DFT results

Nb7Ru6B8 in P6/m | r2SCAN meta-GGA | critical temperature Tc (Coulomb pseudopotential μ* = 0.10): 4.1 K | critical temperature Tc (Coulomb pseudopotential μ* = 0.16): 1.3 K
Ca4PtZn3 in Pmm2 | PBEsol + SOC | critical temperature Tc (Coulomb pseudopotential μ* = 0.10): 0.31 K | critical temperature Tc (Coulomb pseudopotential μ* = 0.16): 0.00 K
YPt2B2C in I4/mmm, tetragonal | PBEsol + SOC | critical temperature Tc (Coulomb pseudopotential μ* = 0.10): 21 K | critical temperature Tc (Coulomb pseudopotential μ* = 0.16): 15 K
YScPt2Ga2 in P-3m1, trigonal | PBEsol + SOC | critical temperature Tc (Coulomb pseudopotential μ* = 0.10): 1.9 K | critical temperature Tc (Coulomb pseudopotential μ* = 0.16): 0.82 K
BaAg2Ge2 in I4/mmm, tetragonal | r2SCAN meta-GGA | critical temperature Tc (Coulomb pseudopotential μ* = 0.10): 0.43 K | critical temperature Tc (Coulomb pseudopotential μ* = 0.16): 0.00 K
Zr6AuIn in Pm-3, cubic | PBEsol + SOC | critical temperature Tc (Coulomb pseudopotential μ* = 0.10): 0.73 K | critical temperature Tc (Coulomb pseudopotential μ* = 0.16): 0.10 K
Zr3Si2 in P4/mbm | r2SCAN meta-GGA | critical temperature Tc (Coulomb pseudopotential μ* = 0.10): 1.1 K | critical temperature Tc (Coulomb pseudopotential μ* = 0.16): 0.17 K
Mg2Zr3Pd3 in P63/mcm | r2SCAN meta-GGA | critical temperature Tc (Coulomb pseudopotential μ* = 0.10): 9.8 K | critical temperature Tc (Coulomb pseudopotential μ* = 0.16): 6.6 K
CaCu2Si2 in I4/mmm, tetragonal | r2SCAN meta-GGA | critical temperature Tc (Coulomb pseudopotential μ* = 0.10): 0.00 K | critical temperature Tc (Coulomb pseudopotential μ* = 0.16): 0.00 K
rhombohedral Ni3C | r2SCAN meta-GGA | critical temperature Tc (Coulomb pseudopotential μ* = 0.10): 0.43 K | critical temperature Tc (Coulomb pseudopotential μ* = 0.16): 0.00 K
SrSn in Cmcm | r2SCAN meta-GGA | critical temperature Tc (Coulomb pseudopotential μ* = 0.10): 0.00 K | critical temperature Tc (Coulomb pseudopotential μ* = 0.16): 0.00 K
ZrNb3C4 in R-3m | r2SCAN meta-GGA | critical temperature Tc (Coulomb pseudopotential μ* = 0.10): 17 K | critical temperature Tc (Coulomb pseudopotential μ* = 0.16): 11 K
CrB-type NbB in Cmcm | r2SCAN meta-GGA | critical temperature Tc (Coulomb pseudopotential μ* = 0.10): 0.00 K | critical temperature Tc (Coulomb pseudopotential μ* = 0.16): 0.00 K
SrPt3Al2 in P6/mmm, hexagonal | PBEsol + SOC | critical temperature Tc (Coulomb pseudopotential μ* = 0.10): 0.00 K | critical temperature Tc (Coulomb pseudopotential μ* = 0.16): 0.00 K
hcp Hf in P63/mmc, hexagonal | PBEsol + SOC | critical temperature Tc (Coulomb pseudopotential μ* = 0.10): 0.62 K | critical temperature Tc (Coulomb pseudopotential μ* = 0.16): 0.10 K